Crystal	Space group	Method	Atomic volume [Å^3/atom]
monoclinic ZrTiZnN	No. 10	DFT-PBEsol	14.4
triclinic HfZrMo2O10	No. 2	DFT-PBEsol	17.1